Calculated properties

## PaN(100) deposited on Ag(111)
r2SCAN+rVV10 results
ideal work of separation (W_sep): 1.93 J/m²
shortest nearest-neighbour distance across the interface: 3.11 Å
contact potential difference V_CPD: -1.72 eV